First-principles data

compound & space group & method & result \\
\hline
calcium magnesium telluride (Ca$_{3}$MgTe$_{4}$) & P4/mmm & r2SCAN+rVV10 & average self-force constant of Ca 70 N/m; average self-force constant of Mg 26 N/m; average self-force constant of Te 74 N/m \\
Ca$_{6}$Sn$_{2}$NF & Fm$\bar{3}$m & r2SCAN meta-GGA & average self-force constant of Ca 84 N/m; average self-force constant of Sn 66 N/m; average self-force constant of N 147 N/m; average self-force constant of F 45 N/m \\